cubic AlCaF6 (Fm-3m, #225), [111] axis strained uniaxially by +0.75% by PET-MAD-S 1.6 (machine-learned potential) => lowest zone-centre optic mode frequency (negative when imaginary) -44.72 1/cm
monoclinic TiKO3 (C2/m, #12), cell parameters taken from KHfO3 by HSEsol+SOC => lowest zone-centre optic mode frequency (negative when imaginary) -140.9 1/cm
cubic AuCu4Sc (F-43m, #216) by SevenNet-0 (machine-learned potential) => lowest zone-centre optic mode frequency (negative when imaginary) 71.64 1/cm
monoclinic lead dioxide (C2/m, #12), [010] axis strained uniaxially by +1% by r2SCAN => lowest zone-centre optic mode frequency (negative when imaginary) 76.08 1/cm